Simulation summary

Formula	Symmetry	Method	Unit cell volume (hexagonal axes) [Å³]	Number of formula units Z
sodium metathioborate	R-3c	r2SCAN meta-GGA	1474	18
Ni2PtRu	R-3m	GGA-PBEsol	149.8	3